{"compound": "A15 wolfram", "method": "derived from Eliashberg theory (on r2SCAN's linear response, with PBEsol's spin-orbit correction)", "μ₀H_c(0 K) [mT]": 0}